DFT results

GeOsS in Pmn2_1 by r²SCAN => E_compound − E_competing phases 12 meV atom⁻¹